Computed values

r2SCAN+rVV10 predicts that Nd4TeSe5 [P21/m] has an energy relative to competing phases of 5 meV per atom.
r²SCAN predicts that NaMgSbO4 [Pbcn] has an energy relative to competing phases of 22 meV per atom.
r²SCAN predicts that Sn8Ni3 [P4/mmm] (remark: with spin-orbit coupling) has an energy relative to competing phases of 41 meV per atom.
HSE gives Ac2O3 [P-3m1] an energy relative to competing phases of 8 meV per atom.
r²SCAN predicts that ZrSc3N [P6_3/mmc] has an energy relative to competing phases of 20 meV per atom and a cohesive energy Ec of 5.38 eV atom⁻¹.
r²SCAN gives ZnPdIrRuNiY [Cm] an energy relative to competing phases of 82 meV per atom, a cohesive energy Ec of 5.09 eV atom⁻¹ and a density of states at the Fermi level of 0.58 per eV per atom.
r²SCAN gives V3N [C222_1] an energy relative to competing phases of 31 meV per atom and a density of states at the Fermi level of 0.61 per eV per atom.
r²SCAN predicts that Be2W2C3 [P6_3/mmc] has an energy relative to competing phases of 11 meV per atom and a density of states at the Fermi level of 0.06 per eV per atom.